Calculated properties

[r2SCAN with HSE06 band edges] alpha-ZnP₂ in P4₃2₁2, point defect Ge_P, 8b position, fractional coordinates 0.18, 0.7, 0.44: number of unpaired spins in charge state +1 = 0.00, number of unpaired spins in charge state 0 = 1, number of unpaired spins in charge state -1 = 0.00